compound; symmetry; method; result
Ba2Sn3O8; C2/m; hybrid DFT (HSE06); "bulk modulus calculated with the HSE06 hybrid functional 107 GPa; G_HSE06 39 GPa; HSE06 Young's modulus 105 GPa"
AgCuCdSiS4; I-4; HSE06+D3; "bulk modulus calculated with the HSE06 hybrid functional 77 GPa; G_HSE06 23 GPa; HSE06 Young's modulus 63 GPa; mean sound velocity v_m 2.529 km/s; minimum shear modulus 14.8 GPa"